[r2SCAN meta-GGA] NaAlHfSe4 (C2/m): relative mass loss Δm/m_0 for the first Se removal step = 31.8 %